Computed values

Crystal  Space group  System  Functional  Remark  Result
Ba2Pd6InSi  R-3m  -  r2SCAN meta-GGA  -  quadrupole coupling size (Pd) 143 MHz; highest NQR line (Pd) 39.3 MHz; field gradient Vzz (In) -25.3 ×10²¹ V/m²; field gradient's asymmetry (In) 0.00; quadrupole coupling size (In) 472 MHz; highest NQR line (In) 78.7 MHz
α-aluminum oxide  -  carbon-zirconium pair (C_Al–Zr_Al)  r2SCAN meta-GGA  C_Al–Zr_Al(-2) has rearranged away from the named sites; the host may rearrange around C_Al–Zr_Al(-2)  metastable transition level above valence band (-1/-2) 4.71 eV
Cs2Ag2HfS4  C222  at 300 K  r2SCAN+rVV10  -  median free path (heat carriers) 8.8 nm; median speed (heat carriers) 1.5 km/s; median lifetime (heat carriers) 6.3 ps
ilmenite-type MnIrO3  -  -  r2SCAN meta-GGA  not the ground state  density 9.079 g/cm³; mean distance to the nearest neighbour 2.017 Å; lattice constant a 5.209 Å; lattice constant c 13.78 Å; mean distance from the Ir site to its 6 nearest neighbours 2.038 Å
(01-12) CaMnF6 surface  R-3  terminated by F over 2 F, from the bulk band edges  HSE06 hybrid DFT  -  surface electron affinity 5.53 eV
SbTe2  P-3m1  -  r2SCAN+rVV10  elastically unstable  density 6.56 g/cm³
film of FeZn13 on InGaP2 (001)  -  -  r2SCAN with HSE06 band edges  this method failed its lab check  electron barrier 0.69 eV; hole barrier 1.05 eV
(021) ScIrAl surface  Cmcm  -  r2SCAN meta-GGA  -  work function 3.41 eV
FrMgBr3  P63/mmc  -  r2SCAN+rVV10  -  energy above hull 0.0 meV/atom; density 4.95 g/cm³; formation energy with spin-orbit coupling -1.884 eV/atom
ilmenite NaSbO3  R-3  -  r2SCAN meta-GGA  -  gap slope with pressure 54.9 meV/GPa; calculated gap slope with log volume -4.07 eV; calculated least direct gap slope with log volume -4.38 eV; hydrostatic bulk modulus 74.2 GPa
stannite CZTSe  -  substitutional aluminum impurity at the zinc site  r2SCAN with HSE06 band edges  -  transition level above valence band (+1/0) 0.60 eV; transition level below conduction band (+1/0) 0.01 eV
Sc3MgN  Pm-3m  -  r2SCAN meta-GGA  -  elastic constant (C11) 151 GPa; elastic constant (C12) 69.2 GPa; elastic constant (C44) 84.8 GPa